1. Ni(NH₃)₂C₂O₄ (space group C2/c): r2SCAN+U+rVV10 electrons per atom (filled shells, N 2p) 4.4, band centre from the valence band top (filled shells, N 2p) -5.20 eV, electrons per atom (filled shells, H 1s) 0.4, band centre from the valence band top (filled shells, H 1s) -6.53 eV
2. NbCoAs (space group Pnma): r2SCAN meta-GGA electrons per atom (filled shells, As 4p) 3.6, band centre from the Fermi level (filled shells, As 4p) -5.48 eV
3. Sn₇Cl₂F₁₂ (space group P6̄): r2SCAN meta-GGA electrons per atom (filled shells, Sn 5s) 1.8, band centre from the valence band top (filled shells, Sn 5s) -3.73 eV, electrons per atom (filled shells, Sn 5p) 0.8, band centre from the valence band top (filled shells, Sn 5p) -4.14 eV, electrons per atom (filled shells, Cl 3p) 5.5, band centre from the valence band top (filled shells, Cl 3p) -2.02 eV
4. YRuAl₅ (space group P4/mmm): r2SCAN meta-GGA electrons per atom (filled shells, Y 4d) 2.6, band centre from the Fermi level (filled shells, Y 4d) -2.43 eV, electrons per atom (filled shells, Ru 4d) 7.7, band centre from the Fermi level (filled shells, Ru 4d) -2.61 eV, electrons per atom (filled shells, Al 3p) 2.0, band centre from the Fermi level (filled shells, Al 3p) -3.21 eV
5. Yb3CoSn6 (space group Cmcm): r2SCAN meta-GGA electrons per atom (filled shells, Sn 5s) 1.3, band centre from the Fermi level (filled shells, Sn 5s) -7.33 eV, electrons per atom (filled shells, Sn 5p) 2.6, band centre from the Fermi level (filled shells, Sn 5p) -2.75 eV
6. Ba₂LuAlSe₅ (space group P1̄): r2SCAN+rVV10 electrons per atom (filled shells, Ba 5p) 6.0, band centre from the valence band top (filled shells, Ba 5p) -12.33 eV, electrons per atom (filled shells, Lu 5d) 1.8, electrons per atom (filled shells, Lu 4f) 14, band centre from the valence band top (filled shells, Lu 4f) -4.27 eV, electrons per atom (filled shells, Al 3p) 1.8
7. NbPt5Cu (space group P4/mmm): r2SCAN meta-GGA electrons per atom (filled shells, Nb 4d) 4.1, band centre from the Fermi level (filled shells, Nb 4d) -3.71 eV, electrons per atom (filled shells, Pt 5d) 8.9, band centre from the Fermi level (filled shells, Pt 5d) -3.46 eV, electrons per atom (filled shells, Cu 3d) 9.6, band centre from the Fermi level (filled shells, Cu 3d) -2.65 eV
8. SrAuTeO6 (space group C2): r2SCAN meta-GGA electrons per atom (filled shells, Au 5d) 8.5, band centre from the valence band top (filled shells, Au 5d) -4.93 eV, electrons per atom (filled shells, Te 5s) 0.7, band centre from the valence band top (filled shells, Te 5s) -10.07 eV, electrons per atom (filled shells, Te 5p) 1.2, band centre from the valence band top (filled shells, Te 5p) -5.92 eV
9. YScSe2 (space group R3m): r2SCAN meta-GGA electrons per atom (filled shells, Y 4d) 2.2, electrons per atom (filled shells, Sc 3d) 2.0, band centre from the Fermi level (filled shells, Sc 3d) -2.71 eV, electrons per atom (filled shells, Se 4p) 4.6, band centre from the Fermi level (filled shells, Se 4p) -5.04 eV
10. CeSe₄Cl₆ (space group P1̄): r2SCAN+rVV10 electrons per atom (filled shells, Ce 5d) 2.0, electrons per atom (filled shells, Ce 4f) 1.0, band centre from the valence band top (filled shells, Ce 4f) -0.85 eV, electrons per atom (filled shells, Se 4p) 3.7, electrons per atom (filled shells, Cl 3p) 5.4, band centre from the valence band top (filled shells, Cl 3p) -1.27 eV
11. Cu₂NiO₄ (space group C2/c): r2SCAN+U electrons per atom (filled shells, Cu 3d) 9.1, band centre from the valence band top (filled shells, Cu 3d) -4.51 eV, electrons per atom (filled shells, Ni 3d) 8.1, band centre from the valence band top (filled shells, Ni 3d) -2.91 eV, electrons per atom (filled shells, O 2p) 5.0, band centre from the valence band top (filled shells, O 2p) -3.29 eV
12. TiRu7O16 (space group Immm): r2SCAN meta-GGA electrons per atom (filled shells, Ti 3d) 1.9, band centre from the Fermi level (filled shells, Ti 3d) -4.74 eV, electrons per atom (filled shells, Ru 4d) 5.9, band centre from the Fermi level (filled shells, Ru 4d) -3.38 eV, electrons per atom (filled shells, O 2p) 4.8, band centre from the Fermi level (filled shells, O 2p) -4.72 eV
13. Cs₂MnNpO₆ (space group I4/mmm): r2SCAN+U electrons per atom (filled shells, Np 5f) 3.5, band centre from the valence band top (filled shells, Np 5f) -2.70 eV, electrons per atom (filled shells, O 2p) 4.7, band centre from the valence band top (filled shells, O 2p) -2.57 eV
14. Mg₄PtSn₃ (space group P4/mmm): r2SCAN meta-GGA electrons per atom (filled shells, Pt 5d) 9.4, band centre from the Fermi level (filled shells, Pt 5d) -3.37 eV, electrons per atom (filled shells, Sn 5s) 1.7, band centre from the Fermi level (filled shells, Sn 5s) -7.22 eV, electrons per atom (filled shells, Sn 5p) 3.3, band centre from the Fermi level (filled shells, Sn 5p) -3.17 eV
15. Y₆Ir₂In (space group Immm): r2SCAN meta-GGA electrons per atom (filled shells, In 5p) 2.6, band centre from the Fermi level (filled shells, In 5p) -1.67 eV
16. Sc₅AgIn₄ (space group P4/mmm): r2SCAN meta-GGA electrons per atom (filled shells, Sc 3d) 1.9, band centre from the Fermi level (filled shells, Sc 3d) -1.53 eV, electrons per atom (filled shells, Ag 4d) 9.7, band centre from the Fermi level (filled shells, Ag 4d) -5.38 eV, electrons per atom (filled shells, In 5s) 1.2, band centre from the Fermi level (filled shells, In 5s) -5.94 eV